DFT results

Crystal; Symmetry; Case; Method; CBM effective mass [m₀]
AgInSe2 (silver indium selenide); R-3m; -; HSE06 + SOC; 0.28
B1 AlN; -; +1.5% [001] uniaxial strain, lateral dimensions fixed; rVV10; 0.38
La-Mg-Bi compound LaMg3Bi3; P63/m; -; r2SCAN+rVV10; 0.67
BaGd2S4 (barium gadolinium sulfide); Pnma; -; r2SCAN+rVV10; 0.58
Mg3Zn2CdSe3Te3; Cm; -; GGA-PBEsol; 0.12
C9H12N6O5; P-1; -; r2SCAN+rVV10; 7.50
MgZnMo2N4 (magnesium zinc molybdenum nitride); P-3m1; -; r2SCAN meta-GGA; 0.71
AcNb6Cl18 (actinium niobium chloride); R-3; -; r2SCAN+rVV10; 39.00